Formula	Symmetry	Method	Result
In2CO	P3m1	AM05	cell volume V (Z = 1) 65.69 Å³; volume per atom 16.42 Å³
In3N2As	P3m1	PBEsol	cell volume V (6 atoms) 117.3 Å³; volume per atom 19.55 Å³
Na2Au2Se3S	Amm2	PET-OMat-S (machine-learned potential)	cell volume V 394.5 Å³; number of formula units Z 2
YGaN2	P4/mmm	PET-MAD-S 1.6 (machine-learned potential)	cell volume V (4 atoms) 50.21 Å³